Formula & Space group & System & Theory & Remark & Result \\
\hline
Er$_{2}$MgSe$_{4}$ spinel & - & chromium atom occupying a magnesium lattice site & HSE & 4f levels left out & transition level above valence band (+1/0) 0.34 eV; transition level below conduction band (+1/0) 1.85 eV; transition level above valence band (0/-1) 1.87 eV; transition level below conduction band (0/-1) 0.31 eV \\
β-Ga2O3 & C2/m & Ge on Ga's site next to Ge on Ga's site & r²SCAN & at or just beyond a band edge in HSE06 & transition level above valence band (+2/0) 3.32 eV \\
DyBi$_{2}$O$_{4}$I & P4/mmm & lead atom occupying a bismuth lattice site & r2SCAN with HSE06 band edges & 4f levels left out & transition level above valence band (0/-1) 0.40 eV; transition level below conduction band (0/-1) 1.77 eV \\
CdInPSe & R3m & phosphorus-site vacancy & HSE & further charges may be stable & transition level above valence band (+3/+1) 0.53 eV; transition level below conduction band (+3/+1) 0.83 eV; transition level above valence band (+1/-1) 1.07 eV; transition level below conduction band (+1/-1) 0.29 eV \\
Sr$_{6}$TiO$_{8}$ & Fm-3m & antisite titanium on the strontium sublattice & HSE & further charges may be stable & transition level above valence band (+2/+1) 3.65 eV; transition level below conduction band (+2/+1) 1.10 eV; transition level above valence band (+1/0) 3.85 eV; transition level below conduction band (+1/0) 0.90 eV \\
cubic yttrium(III) oxide & Ia-3 & aluminum atom occupying an yttrium lattice site adjacent to a silicon atom occupying an yttrium lattice site & PBE0 & - & transition level above valence band (+2/+1) 1.39 eV; transition level above valence band (+1/-1) 5.16 eV \\
Ca2V2O7 & C2/m & Mo on V's site & DD-RSH-CAM & - & transition level above valence band (+1/-1) 4.45 eV; transition level below conduction band (+1/-1) 2.29 eV \\
ordered Sr$_{0.75}$Ca$_{0.25}$O & Cmmm & oxygen-site vacancy, 4i position, fractional coordinates 0, 0.26, 0 & r2SCAN with HSE06 band edges & further charges may be stable & transition level above valence band (+2/+1) 2.33 eV; transition level below conduction band (+2/+1) 2.49 eV; transition level above valence band (+1/0) 4.03 eV; transition level below conduction band (+1/0) 0.79 eV \\
zinc-blende CdTe & F-43m & In on Cd's site next to In on Cd's site & HSE & - & transition level above valence band (+2/0) 1.48 eV; transition level below conduction band (+2/0) 0.04 eV \\
X2 phase yttrium monosilicate & - & chlorine atom occupying an oxygen lattice site, frac. coords [0.09, 0.5, 0.14], Wyckoff symbol 8f & DD-RSH-CAM & - & transition level above valence band (+1/-1) 6.05 eV; transition level below conduction band (+1/-1) 2.20 eV \\
SrIn$_{2}$Se$_{4}$ & Fddd & selenium-site vacancy, Wyckoff site 32h, x = 0.0, y = 0.09, z = 0.5 & DD-RSH-CAM & further charges may be stable & transition level above valence band (+2/0) 1.57 eV; transition level below conduction band (+2/0) 1.45 eV; transition level above valence band (0/-1) 2.84 eV; transition level below conduction band (0/-1) 0.18 eV \\
amorphous La$_{2}$Hf$_{2}$O$_{7}$ & - & ruthenium atom occupying a hafnium site, site-to-site average & HSE & this method failed its lab check; a learned potential made the glass & transition level above valence band (+2/+1) 0.62 eV; transition level below conduction band (+2/+1) 4.72 eV; transition level above valence band (+1/0) 2.08 eV; transition level below conduction band (+1/0) 3.25 eV; transition level above valence band (0/-1) 2.83 eV; transition level below conduction band (0/-1) 2.50 eV \\
2H-molybdenum diselenide & - & antisite molybdenum on the selenium sublattice & HSE & The perfect crystal gains by a distortion that a defect or a carrier set off in another calculation, so it is probably unstable at 0 K, and these numbers are for the undistorted form & transition level above valence band (+1/0) 0.45 eV; transition level below conduction band (+1/0) 1.02 eV; transition level above valence band (0/-1) 0.97 eV; transition level below conduction band (0/-1) 0.51 eV \\
amorphous SiO$_{2}$ & - & electrons trapped by the film itself, site-to-site average & HSE & this method failed its lab check; a learned potential made the glass; HSE06 spreads holes too much in silica & transition level above valence band (-1/-2) 6.70 eV; transition level below conduction band (-1/-2) 0.80 eV; transition level above valence band (0/-2) 7.19 eV; transition level below conduction band (0/-2) 0.30 eV \\
AgCd$_{2}$InSe$_{4}$ & I-42m & antisite indium on the cadmium sublattice & r2SCAN+rVV10 with HSE06 band edges & - & transition level above valence band (+1/0) 1.18 eV; transition level below conduction band (+1/0) 0.01 eV \\
stannite copper cadmium tin selenide & - & antimony atom occupying a tin lattice site & r2SCAN with HSE06 band edges & - & transition level above valence band (+1/0) 0.57 eV; transition level below conduction band (+1/0) 0.04 eV \\
Cd(CH4N2S)2(SCN)2·2H2O & P-1 & O vacancy & HSE & further charges may be stable & transition level above valence band (+2/0) 0.79 eV; transition level below conduction band (+2/0) 3.94 eV \\
monoclinic hafnium dioxide & - & tantalum atom occupying a hafnium lattice site adjacent to a zirconium atom occupying a hafnium lattice site & HSE & - & transition level above valence band (+1/0) 4.56 eV; transition level below conduction band (+1/0) 1.13 eV; transition level above valence band (0/-1) 5.15 eV; transition level below conduction band (0/-1) 0.54 eV \\
In$_{2}$Ti$_{2}$O$_{7}$ & C2/m & fluorine atom occupying an oxygen lattice site, direct coordinates 0 0 0.5, Wyckoff symbol 2c & HSE & further charges may be stable & transition level above valence band (+1/0) 4.22 eV; transition level below conduction band (+1/0) 0.65 eV \\
K$_{6}$Si$_{2}$O$_{7}$ & P2$_{1}$/c & carbon atom occupying an oxygen lattice site, site 2a: 0 0 0 & r2SCAN with HSE06 band edges & - & transition level above valence band (-1/-2) 4.99 eV \\
KSrCoH6 & #216 & H_i & HSE & further charges may be stable & transition level above valence band (+1/-1) 3.41 eV; transition level below conduction band (+1/-1) 0.96 eV \\
MgCdO2 & R3m & Li on Cd's site & HSE & further charges may be stable & transition level above valence band (+1/0) 0.38 eV; transition level below conduction band (+1/0) 1.79 eV; transition level above valence band (0/-1) 0.61 eV; transition level below conduction band (0/-1) 1.56 eV \\
ordered Mg$_{0.5}$Cd$_{0.5}$Te & R3m & promethium atom occupying a cadmium lattice site & r2SCAN+rVV10 with HSE06 band edges & further charges may be stable; 4f levels left out & transition level above valence band (+1/-1) 2.15 eV; transition level below conduction band (+1/-1) 0.07 eV \\
HfSiO4 & I41/amd & Al on Si's site next to N on O's site & HSE & - & transition level above valence band (-1/-2) 3.37 eV; transition level below conduction band (-1/-2) 3.87 eV \\
Ag2GaAlS4 & I-4 & Mg on Ga's site & r2SCAN with HSE06 band edges & further charges may be stable & transition level above valence band (0/-1) 0.60 eV; transition level below conduction band (0/-1) 2.11 eV \\
Bi$_{6}$MgO$_{8}$(SO$_{4}$)$_{2}$ & C2 & lithium atom occupying a magnesium lattice site & r2SCAN with HSE06 band edges & - & transition level above valence band (0/-1) 0.94 eV; transition level below conduction band (0/-1) 3.36 eV \\
ordered Mg$_{0.125}$Cd$_{0.875}$O & P3m1 & native magnesium interstitial & HSE & further charges may be stable & transition level above valence band (+2/+1) 1.38 eV; transition level below conduction band (+2/+1) 0.08 eV; transition level above valence band (+1/0) 1.44 eV; transition level below conduction band (+1/0) 0.02 eV \\
InF$_{3}$ (indium(III) fluoride) & R-3c & interstitial lithium & DD-RSH-CAM & further charges may be stable & transition level above valence band (+1/0) 10.09 eV; transition level below conduction band (+1/0) 0.31 eV \\
ordered Hf$_{0.5}$Zr$_{0.5}$O$_{2}$ & Pc & gallium atom occupying a hafnium lattice site adjacent to a tantalum atom occupying a hafnium lattice site, ordered arrangement of the alloy atoms & PBE0 & the host may rearrange around Ga_Hf–Ta_Hf(+2) & transition level above valence band (+2/+1) 0.78 eV \\
CuAlS$_{2}$ (copper aluminum sulfide) & P-4m2 & silicon atom occupying an aluminum lattice site & DD-RSH-CAM & - & transition level above valence band (+1/0) 2.68 eV; transition level below conduction band (+1/0) 0.83 eV; transition level above valence band (0/-1) 2.76 eV; transition level below conduction band (0/-1) 0.74 eV \\
α-aluminium oxide & - & hafnium atom occupying an aluminum lattice site adjacent to a nitrogen atom occupying an oxygen lattice site & PBE0 & Hf_Al–N_O(+4) may not be converged & transition level above valence band (+4/+2) 0.83 eV \\
Si (silicon) & - & aluminum substitutional adjacent to a nitrogen substitutional & r²SCAN & at or just beyond a band edge in HSE06 & transition level above valence band (-1/-2) 0.95 eV \\